- orthorhombic ScCoNi (Imma, no. 74): r2SCAN largest site-resolved magnetic moment 1.44 μB, net magnetization 0.31 T, abs((N_↑ − N_↓)/(N_↑ + N_↓)) at E_F 44 %, lowest energy among non-FM spin configurations, referenced to FM 15.6 meV per magnetic atom
- monoclinic Ta3Ni2Ga (C2/m, no. 12): r2SCAN (remark: the magnetic order is undecided) largest site-resolved magnetic moment 0.29 μB, net magnetization 0.05 T, abs((N_↑ − N_↓)/(N_↑ + N_↓)) at E_F 5 %, lowest energy among non-FM spin configurations, referenced to FM 0.0 meV per magnetic atom
- tetragonal Sr3Y2Fe2Nb2As2N6S (I4/mmm, no. 139): r2SCAN largest site-resolved magnetic moment 2.85 μB, net magnetization 0.00 T, lowest energy among non-FM spin configurations, referenced to FM -340.8 meV per magnetic atom
- monoclinic Co3Sn3As4 (P21/c, no. 14): r2SCAN+rVV10 (remark: the magnetic order is undecided) largest site-resolved magnetic moment 0.30 μB, net magnetization 0.00 T, abs((N_↑ − N_↓)/(N_↑ + N_↓)) at E_F 0.00 %, lowest energy among non-FM spin configurations, referenced to FM -1 meV per magnetic atom